{"compound": "CuNiS2", "space_group": "P3m1", "method": "r2SCAN+rVV10", "magnetic moment per formula unit [μB]": 1.03}
{"compound": "LaRhB", "space_group": "Pbam, orthorhombic", "method": "DFT (r2SCAN)", "magnetic moment per formula unit [μB]": 0.00}
{"compound": "ThAs", "space_group": "Fm-3m, cubic", "method": "DFT (r2SCAN)", "magnetic moment per formula unit [μB]": 0.00}
{"compound": "EuCo2Al9", "space_group": "P6/mmm, hexagonal", "method": "DFT (PBE)", "magnetic moment per formula unit [μB]": 7.0}
{"compound": "BaCoGaN2", "space_group": "P-1", "method": "DFT (r2SCAN)", "magnetic moment per formula unit [μB]": 0.00}
{"compound": "FePd8Cu2", "space_group": "C2/m, monoclinic", "method": "DFT (PBEsol)", "magnetic moment per formula unit [μB]": 5.04}
{"compound": "SrPd2As2", "space_group": "I4/mmm, tetragonal", "method": "DFT (r2SCAN)", "magnetic moment per formula unit [μB]": 0.00}
{"compound": "LiCuSb", "space_group": "R-3m, rhombohedral", "method": "DFT (r2SCAN)", "magnetic moment per formula unit [μB]": 0.00}
{"compound": "MnIrCoAl", "space_group": "P4/nmm, tetragonal", "method": "rVV10", "remark": "another spin order may be lower", "magnetic moment per formula unit [μB]": 4.21}
{"compound": "Ca4Bi3", "space_group": "I-43d, cubic", "method": "r2SCAN+rVV10", "magnetic moment per formula unit [μB]": 0.00}
{"compound": "Pt4Co4Si3Ge", "space_group": "Pm, monoclinic", "method": "DFT (r2SCAN)", "remark": "another spin order may be lower", "magnetic moment per formula unit [μB]": 4.36}
{"compound": "MnSnS2", "space_group": "C2/m, monoclinic", "method": "DFT (LDA)", "magnetic moment per formula unit [μB]": 0.00}